First-principles data

Rb₂Hg₂PdCl₈ (#12) was studied in PBE, where its total spin moment equals 0.00 μB per formula unit.

SrIn₂I₈ (#12) was studied in r²SCAN+rVV10, where its total spin moment equals 0.00 μB per formula unit.